First-principles data

compound, space group, system, functional, remark, hole eff. mass (directional harmonic avg.) [m_e]
C3I3Sb3, R-3c, at a pressure of 3 GPa, r2SCAN+rVV10, -, 0.729
AlFeNaH6, P312, (0001)-plane biaxial strain: -1.5%, DFT (r2SCAN), doubtful, 6.287
AuLiH2S2, Pm, at a pressure of 3 GPa, DFT (PBEsol), -, 0.287
AlGaIn2P4, R3m, (0001)-plane biaxial strain: -0.8%, LAK, -, 0.315